Calculations on FePt₃O₆ (Cmmm, orthorhombic) with r2SCAN+U yield a cell volume V of 225.6 Å³ and a number of atoms in the cell of 20.
With r2SCAN+rVV10, we obtain for BiSeI (C2/m, monoclinic) a cell volume V (Z = 4) of 430.4 Å³ and a volume per atom of 35.87 Å³.
Calculations on Sc₈Sb (I4/mmm, tetragonal) with DFT (r2SCAN) yield a cell volume V (18 atoms) of 432.5 Å³ and a volume per atom of 24.03 Å³.
With DFT (r2SCAN), we obtain for Cs₂Hg₃C₂₂ (P-1, triclinic) a cell volume V of 764.1 Å³ and a number of formula units Z of 2.
With DFT-PBE, we obtain for β-pyrochlore RbOs₂O₆ a cell volume V (72 atoms) of 1064 Å³ and a volume per atom of 14.78 Å³.
With DFT-PBEsol, we obtain for NiBiO₄ (I4₁md, tetragonal) a cell volume V of 277.8 Å³ and a number of atoms in the cell of 24.
Calculations on Ag₂CuSn (Pm, monoclinic) with DFT-PBEsol yield a cell volume V of 134.4 Å³ and a number of formula units Z of 2.
With MACE-MPA-0 (machine-learned potential), we obtain for CaCdZn₁₀ (P6/mmm, hexagonal) a cell volume V (Z = 1) of 208.8 Å³.
With r2SCAN+D3(BJ), we obtain for ZrNbSnS₆ (Cm, monoclinic) a cell volume V of 393.1 Å³ and a number of atoms in the cell of 18.
Calculations on Li₃TiN₂ (Ia-3, cubic) with DFT (r2SCAN) yield a cell volume V (96 atoms) of 902.4 Å³ and a volume per atom of 9.400 Å³.
With PET-MAD-S 1.6 (machine-learned potential), we obtain for GaAlAs₂ (P3m1, trigonal) a cell volume V of 366.3 Å³, a number of formula units Z of 4 and a volume per atom of 22.89 Å³.
Calculations on Cs2TaBr6 (P-3m1) with MACE-MPA-0 (machine-learned potential) yield a cell volume V (9 atoms) of 343.4 Å³.
With PBE+D3, we obtain for BSb (F-43m) a cell volume V (Z = 4) of 143.4 Å³ and a volume per atom of 17.92 Å³.
With DFT-PBEsol, we obtain for Ag₃CuSe₂ (R32, rhombohedral) a cell volume V (hexagonal axes) of 364.9 Å³ and a number of atoms in the cell of 18.
With MACE-MPA-0 (machine-learned potential), we obtain for CuAu-ordered AgInSe₂ a cell volume V of 116.5 Å³ and a number of atoms in the cell of 4.
With EAM (force field), we obtain for TaW₆Mo (R-3m, rhombohedral) a cell volume V (hexagonal axes, 24 atoms) of 386.1 Å³.